DFT results

rhombohedral Lu2O3 in R-3c, T/K = 600 | DFT-r2SCAN | κ_L,a: 7.1 W/(m K) | b-axis lattice thermal conductivity: 7.1 W/(m K) | lattice thermal conductivity along the c axis: 6.7 W/(m K)
monoclinic ZrSrGe2O7 in C2, T/K = 300 | DFT-r2SCAN | lattice thermal conductivity: 2.6 W/(m K) | isotopically pure lattice thermal conductivity: 2.6 W/(m K) | lattice thermal conductivity including grain-boundary scattering (100 nm grains): 2.2 W/(m K) | lattice component of thermal diffusivity: 1.2 mm²/s | C_V/V: 2.23 MJ/(m³ K) | heat-capacity-weighted relative anharmonic linewidth (% of phonon frequency): 3.2